Computed values

According to PBEsol+DMFT, Nb₄GaC₂P [No. 187] has a Sommerfeld constant of 7.752 mJ/(mol K²).
At the PBEsol+DMFT level, Ni₃FeS₄ [No. 121] shows a Sommerfeld constant of 22.936 mJ/(mol K²).
At the PBEsol+DMFT level, HfTi2Se6 [C2/m] (-2.4% biaxial strain in the (001) plane, other dimensions held) shows a Sommerfeld constant of 1.872 mJ/(mol K²).
At the PBEsol+DMFT level, a (001)-cut slab of WCr₂ (ca. 13 Å thick, outermost chromium exchanged for molybdenum) shows a Sommerfeld constant of 5.841 mJ/(mol K²).
At the PBEsol+DMFT level, HfZrRu₂Sb₂ [No. 115] shows a Sommerfeld constant of 19.548 mJ/(mol K²).
At the PBEsol+DMFT level, CoPd₅ [No. 189] (biaxial ε∥ = +2.25%, (10-10) plane) shows a Sommerfeld constant of 92.22 mJ/(mol K²).
At the PBEsol+DMFT level, TaPd₅ [No. 65] shows a Sommerfeld constant of 6.558 mJ/(mol K²).
At the PBEsol+DMFT level, Y₂TaNbSn₂ [No. 115] (shear strain of +3% between the [110] and [001] directions) shows a Sommerfeld constant of 19.050 mJ/(mol K²).
At the PBEsol+DMFT level, IrNi₃Cu₂ [No. 164] shows a Sommerfeld constant of 40.272 mJ/(mol K²).
At the PBEsol+DMFT level, V₅Pb [No. 65] shows a Sommerfeld constant of 20.412 mJ/(mol K²).
At the PBEsol+DMFT level, TiV₂C₂ [No. 166] shows a Sommerfeld constant of 5.125 mJ/(mol K²).
At the PBEsol+DMFT level, the orthorhombic RuB₂(110) surface (4.9-Å-thick slab) shows a Sommerfeld constant of 3.270 mJ/(mol K²).
According to PBEsol+DMFT, Fe₂PdAlC [No. 123] has a Sommerfeld constant of 41.940 mJ/(mol K²).
According to PBEsol+DMFT, Ni₅PTe₂ [No. 139] has a Sommerfeld constant of 13.768 mJ/(mol K²).
According to PBEsol+DMFT, the (100) surface of CaNi2SiAs [I4mm] (6.0 Å film) has a Sommerfeld constant of 8.560 mJ/(mol K²).
According to PBEsol+DMFT, HfTi3P2 [I4mm] has a Sommerfeld constant of 9.156 mJ/(mol K²).
According to PBEsol+DMFT, the Pd₅Ag₂(001) surface [No. 15] (3.6-Å-thick slab) has a Sommerfeld constant of 24.626 mJ/(mol K²).
According to PBEsol+DMFT, Co3Pt6Cu2Ni [C2/m] has a Sommerfeld constant of 266.8 mJ/(mol K²).
At the PBEsol+DMFT level, CoCuAl₂ [No. 44] shows a Sommerfeld constant of 4.432 mJ/(mol K²).
According to PBEsol+DMFT, HfCrN [No. 129] ([001] axis strained by +2%, remaining dimensions unchanged) has a Sommerfeld constant of 4.836 mJ/(mol K²).
According to PBEsol+DMFT, LaMo₂Si₂C [No. 123] has a Sommerfeld constant of 8.190 mJ/(mol K²).
According to PBEsol+DMFT, ScCo₂C [No. 180] has a Sommerfeld constant of 9.624 mJ/(mol K²).
At the PBEsol+DMFT level, Ta₂MoSi₂C₅ [No. 156] shows a Sommerfeld constant of 12.72 mJ/(mol K²).
According to PBEsol+DMFT, Cr3Ge [Fm-3m] has a Sommerfeld constant of 15.960 mJ/(mol K²).